DFT results

ScGaO2 (P21/c, monoclinic); r2SCAN; volume of the conventional unit cell: 1042 Å³; number of atoms in the cell: 80; volume per atom: 13.02 Å³
CaGa2Al (Pnma); PBEsol; volume of the conventional unit cell: 330.7 Å³; number of atoms in the cell: 16
HgVF6 (R-3, rhombohedral); r2SCAN; volume of the conventional unit cell (hexagonal axes): 329.3 Å³; number of formula units Z: 3; volume per atom: 13.72 Å³
In2S2Te (R3m); rev-vdW-DF2; volume of the conventional unit cell (hexagonal axes, Z = 3): 378.7 Å³
Pd2AuIn (P4/mmm, tetragonal); PET-OMAD-S (machine-learned potential); volume of the conventional unit cell: 64.80 Å³; number of atoms in the cell: 4; volume per atom: 16.20 Å³
columbium (Nb); r2SCAN; volume of the conventional unit cell (2 atoms): 35.99 Å³
pyrite-type palladium diselenide; r2SCAN; volume of the conventional unit cell: 242.6 Å³; number of atoms in the cell: 12
KCNS (Pbcm); PBEsol; volume of the conventional unit cell (16 atoms): 325.4 Å³
Rb2VO3 (Cmce, orthorhombic); r2SCANh; volume of the conventional unit cell: 928.3 Å³; number of atoms in the cell: 48
Mg2SSe (R-3m, rhombohedral); PET-OMat-S (machine-learned potential); volume of the conventional unit cell (hexagonal axes): 232.0 Å³; number of formula units Z: 3
PdIn2Te3 (R-3m); PBEsol; volume of the conventional unit cell (hexagonal axes): 477.4 Å³; number of atoms in the cell: 18
MoIr (R-3m, rhombohedral); r2SCAN; volume of the conventional unit cell (hexagonal axes, 6 atoms): 88.82 Å³
Y3Pd2Al (P4/mmm); PBEsol; volume of the conventional unit cell (Z = 1): 128.8 Å³; volume per atom: 21.47 Å³
PbLa2Se4 (I-42d); r2SCAN+rVV10; volume of the conventional unit cell (Z = 4): 755.7 Å³
SrNiSi2O6 (C2/c, monoclinic); PBE+U; volume of the conventional unit cell (Z = 4): 473.6 Å³; volume per atom: 11.84 Å³
Sr2Ti2P2OF2 (I4/mmm); r2SCAN+rVV10; volume of the conventional unit cell: 302.5 Å³; number of formula units Z: 2
Zr2TiSiO8 (C222, orthorhombic); r2SCAN; volume of the conventional unit cell: 289.7 Å³; number of formula units Z: 2; volume per atom: 12.07 Å³
Nb5CrRu10B4 (P4/m); PBE; volume of the conventional unit cell (Z = 1): 264.2 Å³; volume per atom: 13.21 Å³
B2 RuTa; optB88-vdW; volume of the conventional unit cell: 31.98 Å³; number of formula units Z: 1; volume per atom: 15.99 Å³
SbTe (P-3m1); PBE+D2; volume of the conventional unit cell (12 atoms): 378.9 Å³
RbAsClF3 (P-1); r2SCAN; volume of the conventional unit cell (Z = 2): 247.6 Å³
WGeSi (Cmmm, orthorhombic); MS0; volume of the conventional unit cell: 168.8 Å³; number of atoms in the cell: 12; volume per atom: 14.06 Å³
Mg2La2Li2Si3Ge (C2); vdW-DF2; volume of the conventional unit cell (20 atoms): 441.5 Å³
Ti3NbN4 (I4/mmm, tetragonal); GFN1-xTB (tight binding); volume of the conventional unit cell (Z = 2): 136.5 Å³